First-principles data

Task: estimate the GFN1-xTB (tight binding) result for TiS2 (No. 136) (remark: doubtful: it relaxed to a cell whose proportions differ from the given one's by over 8%).
Answer: unit cell volume 109.1 Å³, number of atoms in the cell 6 and volume per atom 18.18 Å³

Q: What does LC-ωPBE give for Ag2CdGeS3Se (No. 8)?
A: The unit cell volume (16 atoms) is 370.4 Å³.

Task: estimate the r2SCAN result for Ge12Si12O47Se (No. 1).
Answer: unit cell volume (72 atoms) 964.1 Å³

Q: What does PBE give for Cs3KI4 (No. 221)?
A: The unit cell volume (8 atoms) is 462.0 Å³ and the volume per atom is 57.75 Å³.

Q: What does r2SCAN give for CuAu4In4 (No. 121)?
A: The unit cell volume (Z = 2) is 391.9 Å³ and the volume per atom is 21.77 Å³.

Task: estimate the LDA result for UIr3B2 (P6/mmm).
Answer: unit cell volume 77.72 Å³ and number of formula units Z 1

Q: What does PW91 give for rock salt SiC (No. 225)?
A: The unit cell volume (8 atoms) is 67.08 Å³.

Q: What does r2SCAN give for Ti5VSe10 (No. 2)?
A: The unit cell volume is 342.7 Å³ and the number of formula units Z is 1.